According to PBEsol+DMFT, Fe2GaB2 (Cmmm, No. 65) has a Sommerfeld constant of 28.670 mJ/(mol K²). At the PBEsol+DMFT level, MoSbAs (Cmc21, No. 36) shows a Sommerfeld constant of 0.444 mJ/(mol K²). According to PBEsol+DMFT, IrNi5 (Cmmm) has a Sommerfeld constant of 40.332 mJ/(mol K²). According to PBEsol+DMFT, PdSb2 (Pnnm) has a Sommerfeld constant of 3.243 mJ/(mol K²). According to PBEsol+DMFT, NiPtSb2 (P-3m1, No. 164) has a Sommerfeld constant of 5.968 mJ/(mol K²). According to PBEsol+DMFT, MoVC2 (10-10) (P-3m1, No. 164) (5.0 Å thick) has a Sommerfeld constant of 4.096 mJ/(mol K²). At the PBEsol+DMFT level, Co2Ni2InSb (P-6m2, No. 187) (remark: not the ground state) shows a Sommerfeld constant of 33.576 mJ/(mol K²). According to PBEsol+DMFT, WMoSi2 (Imm2) has a Sommerfeld constant of 3.640 mJ/(mol K²). At the PBEsol+DMFT level, SrRhIrGe2 (I-4m2, No. 119) (+1% (110) biaxial strain) shows a Sommerfeld constant of 3.060 mJ/(mol K²). According to PBEsol+DMFT, Ta3NbN5 (Cm, No. 8) has a Sommerfeld constant of 3.726 mJ/(mol K²). According to PBEsol+DMFT, IrCo4 (101) (I4/m, No. 87) (8.9 Å thick) has a Sommerfeld constant of 89.10 mJ/(mol K²). At the PBEsol+DMFT level, LaPrCu2O6 (R32, No. 155) (1/1 SL) shows a Sommerfeld constant of 5.81 mJ/(mol K²).